Calculated properties

crystal  symmetry  method  volume of the unit cell (8 atoms) [Å³]
TiV2N  P4/nmm  r²SCAN  93.92